Computed values

Calculations on tetragonal AlInP2 (P-4m2, No. 115) (+2.4% (100) biaxial strain) with PBEsol on HSE06 bands + spin-orbit coupling yield a directionally averaged hole mobility at 300 K of 217.2 cm²/Vs, a 300 K average hole mobility in the plane of the applied strain of 95.79 cm²/Vs and a μ_h,⊥ (⊥ to strained plane, T = 300 K) of 460.0 cm²/Vs.

With PBEsol on HSE06 bands + spin-orbit coupling, we obtain for tetragonal AlGaN2 (P4/mmm, No. 123) (-2.4% (001) biaxial strain) (remark: doubtful) a directionally averaged hole mobility at 300 K of 71.49 cm²/Vs, a 300 K average hole mobility in the plane of the applied strain of 106.6 cm²/Vs and a μ_h,⊥ (⊥ to strained plane, T = 300 K) of 1.263 cm²/Vs. Experiment gives Al0.5Ga0.5N (alloy, wurtzite, P63mc) a hole mobility of 2.7 cm²/(V s) (film, 2.2e+17 carriers per cm³, p-type, Mg-doped, on AlN/sapphire template).

Calculations on tetragonal InN3Sc2 (I4/mmm, No. 139) (uniaxial [001] strain of -1.2%) with PBEsol on HSE06 bands + spin-orbit coupling (remark: doubtful) yield a directionally averaged hole mobility at 300 K of 154.5 cm²/Vs and a mean transverse hole mobility μ_h (⊥ loading axis, T = 300 K) of 228.7 cm²/Vs.

With PBEsol on HSE06 bands + spin-orbit coupling, we obtain for tetragonal O3PbTi (P4mm, No. 99) (+0.75% (001) biaxial strain) a directionally averaged hole mobility at 300 K of 87.18 cm²/Vs, a 300 K average hole mobility in the plane of the applied strain of 108.2 cm²/Vs and a μ_h,⊥ (⊥ to strained plane, T = 300 K) of 45.24 cm²/Vs.

With PBEsol on HSE06 bands + spin-orbit coupling, we obtain for tetragonal GaN2Sc (P-4m2, No. 115) (remark: doubtful) a directionally averaged hole mobility at 300 K of 52.40 cm²/Vs, a basal-plane hole mobility at 300 K of 43.43 cm²/Vs and a c-axis μ_p at 300 K of 70.36 cm²/Vs.